First-principles data

Crystal; Symmetry; Method; Remark; Result
CrNi3B4; Pmm2; r2SCAN meta-GGA; -; unit cell volume (8 atoms) 63.92 Å³
LiCN; Pnma, orthorhombic; HSE06 hybrid DFT; -; unit cell volume (12 atoms) 214.9 Å³
C3H6N6O; P21/c, monoclinic; r2SCAN+rVV10; -; "unit cell volume (64 atoms) 590.1 Å³; volume per atom 9.220 Å³"
Ga7Sb6As; R3m; PET-OMAD-S (machine-learned potential); -; unit cell volume (hexagonal axes, Z = 3) 1162 Å³
FeInF6; R-3, rhombohedral; r2SCAN meta-GGA; "not the ground state; doubtful: two programs disagree under PBEsol"; "unit cell volume (hexagonal axes) 326.3 Å³; number of formula units Z 3"
Th2C2Se; C2/c, monoclinic; r2SCAN meta-GGA; -; "unit cell volume 402.6 Å³; number of atoms in the cell 20"
RbCu3Br2Cl2; C2, monoclinic; r2SCAN meta-GGA; -; unit cell volume (16 atoms) 423.8 Å³
GeInSbSe; P3m1, trigonal; HSE06+D3(BJ); -; "unit cell volume 111.2 Å³; number of atoms in the cell 4"
Ta2WB6; R-3m; r2SCAN meta-GGA; -; "unit cell volume (hexagonal axes) 243.5 Å³; number of formula units Z 3"
BaSc2ZrO6; P21/c; MACE-MPA-0 (machine-learned potential); -; "unit cell volume 316.1 Å³; number of atoms in the cell 20; volume per atom 15.80 Å³"
Ca2Ti2SnSiO10; C2, monoclinic; HSE06 hybrid DFT; -; "unit cell volume 397.2 Å³; number of formula units Z 2; volume per atom 12.41 Å³"
BaZn2O3; Immm, orthorhombic; HSE06 hybrid DFT; -; unit cell volume (Z = 2) 159.7 Å³
Cu2GaAlSe4; I-4; HSE06 hybrid DFT; -; "unit cell volume 352.8 Å³; number of atoms in the cell 16"
AcIrB; Cmce, orthorhombic; r2SCAN meta-GGA; -; "unit cell volume 491.5 Å³; number of formula units Z 8"
Li2CeN2; P-3m1, trigonal; r2SCAN meta-GGA; -; "unit cell volume 60.20 Å³; number of atoms in the cell 5"
NiSe4; R-3, rhombohedral; r2SCAN+rVV10; -; "unit cell volume (hexagonal axes) 1249 Å³; number of formula units Z 12"
NH4Al(BH4)4; Fddd, orthorhombic; r2SCAN+rVV10; -; "unit cell volume 1737 Å³; number of atoms in the cell 208"
ScTaV4; F-43m, cubic; DFT (PBE); -; unit cell volume (Z = 4) 380.9 Å³
Sn2(BF4)F3; C2/m, monoclinic; r2SCAN+rVV10; -; "unit cell volume (40 atoms) 594.0 Å³; volume per atom 14.85 Å³"
La2PtAg3; Pmm2, orthorhombic; PET-OMat-S (machine-learned potential); -; unit cell volume (6 atoms) 148.4 Å³
TlCuTiF6; P-31c; r2SCAN meta-GGA; -; unit cell volume (18 atoms) 307.3 Å³
La4CS2; Cmmm, orthorhombic; r2SCAN+SOC; -; "unit cell volume 391.9 Å³; number of atoms in the cell 14"
α-GeTe; R3m, rhombohedral; vdW-DF-cx; -; "unit cell volume (hexagonal axes) 159.7 Å³; number of formula units Z 3; volume per atom 26.62 Å³"
Sc2LuAlO6; R3, rhombohedral; SevenNet-l3i5 (machine-learned potential); -; "unit cell volume (hexagonal axes) 341.9 Å³; number of atoms in the cell 30"
Sc4SnB2Se; P-6m2, hexagonal; DFT (PBEsol); -; unit cell volume (Z = 1) 144.5 Å³
rhombohedral SbI3; R-3; PET-OMAD-S+D3(BJ) (machine-learned potential); -; "unit cell volume (hexagonal axes) 869.4 Å³; number of formula units Z 6"
AgZnF3; P4/mmm, tetragonal; r2SCAN+U; -; "unit cell volume 61.30 Å³; number of formula units Z 1"
pyrite-type PbO2; Pa-3, cubic; r2SCAN meta-GGA; -; "unit cell volume 155.3 Å³; number of atoms in the cell 12"
TiAuSi2; Cmcm, orthorhombic; r2SCAN meta-GGA; -; unit cell volume (Z = 4) 251.5 Å³
InGe; Fm-3m; r2SCAN meta-GGA; -; unit cell volume (Z = 4) 185.7 Å³
PbMoSe4; I41/a, tetragonal; DFT (PBEsol); -; unit cell volume (24 atoms) 659.5 Å³
InAl3P4; Amm2, orthorhombic; GFN1-xTB (tight binding); -; "unit cell volume 363.4 Å³; number of atoms in the cell 16; volume per atom 22.71 Å³"